VASP (LDA) gives Tl displaced from its lattice site in GaAs at +2.5% strain a displacement threshold of 10.4 eV, a least electron energy that displaces of 606 keV, an energy of the Frenkel pair of 4.88 eV and a pair's relaxation volume of 1.09 Å³.

r²SCAN+rVV10 gives SrSiAs2 [I-42d] a bulk modulus of 53 GPa.